First-principles data

* Ta2NbIr [P4/mmm]: PBEsol+DMFT electronic heat capacity coefficient γ 7.108 mJ/(mol K²)
* trinickel phosphide (Ni3P) [Cmcm, No. 63], (001) surface, 9.9 Å film: PBEsol+DMFT electronic heat capacity coefficient γ 7.072 mJ/(mol K²)
* CoTi3 [I-42m, No. 121]: r²SCAN energy above hull 83 meV/atom, cohesive energy 4.82 eV/atom, states at Fermi level 1.04 per eV per atom, unenhanced Sommerfeld coefficient 9.76 mJ/(mol K²), density 5.53 g/cm³
* Zr6Co2Ag [Immm]: r²SCAN energy above hull 80 meV/atom, cohesive energy 5.26 eV/atom, states at Fermi level 0.83 per eV per atom, unenhanced Sommerfeld coefficient 17.64 mJ/(mol K²), density 7.23 g/cm³
* K2Cu(SO4)Cl2 [Pnma]: r²SCAN vibrational entropy (50 K) 39 J/(mol K), vibrational entropy (100 K) 105 J/(mol K), vibrational entropy (200 K) 208 J/(mol K), vibrational entropy (298 K) 281 J/(mol K), vibrational entropy (600 K) 431 J/(mol K), vibrational entropy (1000 K) 551 J/(mol K)
* W6PCl17 [C2, No. 5]: r²SCAN+U+rVV10 isochoric heat capacity (50 K) 166 J/(mol K), isochoric heat capacity (100 K) 334 J/(mol K), isochoric heat capacity (200 K) 494 J/(mol K), isochoric heat capacity (298 K) 547 J/(mol K), isochoric heat capacity (600 K) 586 J/(mol K), isochoric heat capacity (1000 K) 593 J/(mol K)
* Rb2NiF4 [I4/mmm]: r²SCAN+U vibrational entropy (50 K) 21.0 J/(mol K), vibrational entropy (100 K) 68.6 J/(mol K), vibrational entropy (200 K) 152.6 J/(mol K), vibrational entropy (298 K) 213.5 J/(mol K), vibrational entropy (600 K) 329.0 J/(mol K), vibrational entropy (1000 K) 416.5 J/(mol K)
* glassy Ge0.3Te0.5S0.2: r²SCAN+rVV10 (remark: a learned potential made the glass) vibrational entropy at 300 K 5.11 k_B per atom, zero-point energy 26.3 meV/atom